amorphous W70N30 was studied in DFT-r2SCAN (remark: a learned potential made the glass; this method failed its lab check), where its total thermal conductivity (100 K) equals 1.66 W/(m K), its total thermal conductivity (150 K) equals 2.33 W/(m K), its total thermal conductivity (200 K) equals 2.97 W/(m K), its total thermal conductivity (250 K) equals 3.61 W/(m K), its total thermal conductivity (400 K) equals 5.56 W/(m K) and its total thermal conductivity (500 K) equals 6.88 W/(m K).